Calculated properties

With r2SCAN, we obtain for LaCu2As2 [P4/nmm] a cell volume V (Z = 2) of 184.6 Å³.
With r2SCAN, we obtain for HfN [P63/mmc] a cell volume V of 94.40 Å³ and a number of formula units Z of 4.
With r2SCAN+rVV10, we obtain for CaRhSn2 [Cmcm] a volume of the conventional unit cell (Z = 4) of 350.1 Å³.
Calculations on CsLaMgTe3 [Cmcm] with r2SCAN+rVV10 yield a volume of the conventional unit cell of 954.2 Å³ and a number of atoms in the cell of 24.
Calculations on AsCs2In2Sb2 [P2_1/c] with r2SCAN+rVV10 yield a conventional cell volume (56 atoms) of 2052 Å³.
With WC, we obtain for MoPt [P-6m2] a volume of the unit cell (2 atoms) of 30.12 Å³.
Calculations on AcI2NSr [C2/m] with r2SCAN+rVV10 yield a unit-cell volume (Z = 4) of 672.8 Å³ and a volume per atom of 33.64 Å³.
With HSE06, we obtain for Mg2Cd4S4TeSe [Cm] a unit-cell volume (Z = 2) of 639.5 Å³.